Bi23Ge2SbO40 (P1) by r2SCANh → cell volume V 1051 Å³, number of formula units Z 1, volume per atom 15.93 Å³
Mo5P6 (P-62m) by r2SCAN → unit cell volume (11 atoms) 169.5 Å³, volume per atom 15.41 Å³
PbPdF4 (No. 140) by PBE0 → unit cell volume 381.8 Å³, number of atoms in the cell 24
GaTa (P63/mmc) by PBE → unit cell volume (4 atoms) 90.34 Å³
Tl2Sc2Bi2S (I4/mmm) by r2SCAN+rVV10 → unit-cell volume (14 atoms) 413.4 Å³, volume per atom 29.53 Å³
FeCo2SiGe (No. 51) by PBEsol → cell volume (Z = 2) 118.5 Å³, volume per atom 11.85 Å³
Ti4CSe (No. 22) by SCAN → conventional cell volume (Z = 4) 396.0 Å³
HfPb2 (No. 63) by PBEsol → conventional cell volume 292.7 Å³, number of formula units Z 4
diamond cubic Si (Fd-3m) by PW91 → volume of the conventional unit cell 164.0 Å³, number of atoms in the cell 8, volume per atom 20.50 Å³
Hf2CuAs (No. 11) by r2SCAN+rVV10 → volume of the conventional unit cell (8 atoms) 137.6 Å³
UPt2 (No. 63) by optPBE-vdW (remark: doubtful) → volume of the unit cell (Z = 4) 237.4 Å³
C15 LuFe2 (Fd-3m) by PBE → unit cell volume (Z = 8) 364.1 Å³
HfSnP2I2 (No. 6) by rev-vdW-DF2 → unit cell volume 179.4 Å³, number of formula units Z 1, volume per atom 29.89 Å³
Fe9S8 (Fm-3m) by SevenNet-l3i5 (machine-learned potential) → unit cell volume 954.3 Å³, number of atoms in the cell 68, volume per atom 14.03 Å³
Mg2Zn3S3Te2 (R3m) by PBEsol → unit cell volume (hexagonal axes, 30 atoms) 720.8 Å³
HfZrNbSb (No. 139) by r2SCAN+D3(BJ)-ATM → volume of the conventional unit cell (16 atoms) 330.4 Å³
CaMnSe2 (No. 166) by r2SCAN+rVV10 → unit cell volume (hexagonal axes) 272.0 Å³, number of atoms in the cell 12
NaBaSeF (P4/nmm) by PBEsol → cell volume V (Z = 2) 188.5 Å³
Hf3Se2S7 (No. 2) by HSE06+D3 → volume of the unit cell (24 atoms) 483.1 Å³, volume per atom 20.13 Å³
Hg3ZnSe2Te2 (No. 6) by LDA → unit-cell volume 234.3 Å³, number of atoms in the cell 8, volume per atom 29.29 Å³
Cs2TiCl3Br3 (No. 160) by PET-OMat-S (machine-learned potential) → unit cell volume (hexagonal axes) 960.9 Å³, number of formula units Z 3
Zr3Pd2N2 (No. 166) by PBEsol → conventional cell volume (hexagonal axes, Z = 3) 302.4 Å³, volume per atom 14.40 Å³
Y4SeS3Cl4 (Fmm2) by MACE-MPA-0+D3(BJ) (machine-learned potential) → unit cell volume (48 atoms) 1284 Å³, volume per atom 26.75 Å³
magnesium aluminum oxide (No. 62) by MACE-MPA-0 (machine-learned potential) → cell volume V (28 atoms) 259.9 Å³, volume per atom 9.283 Å³
Ta2Nb2WC5 (R-3m) by PET-OMat-S (machine-learned potential) → volume of the conventional unit cell (hexagonal axes) 334.6 Å³, number of atoms in the cell 30
zirconium mononitride (No. 194) by PBEsol → volume of the unit cell (Z = 2) 47.20 Å³
rocksalt scandium mononitride (No. 225) by SevenNet-0 (machine-learned potential) → cell volume V 91.88 Å³, number of atoms in the cell 8
lithium nitride (No. 221) by WC → unit cell volume (Z = 1) 58.99 Å³
cubic La2O3 (Ia-3) by HSE06+D3 → unit cell volume 1423 Å³, number of formula units Z 16
MgHgZn3S5 (No. 160) by PBEsol → cell volume V (hexagonal axes, 30 atoms) 628.9 Å³, volume per atom 20.96 Å³
Mg3CoFe8O16 (No. 122) by r2SCAN+U → unit cell volume 1214 Å³, number of atoms in the cell 112, volume per atom 10.84 Å³
InAlAsSb (Pmm2) by MACE-MPA-0 (machine-learned potential) → unit cell volume 233.4 Å³, number of formula units Z 2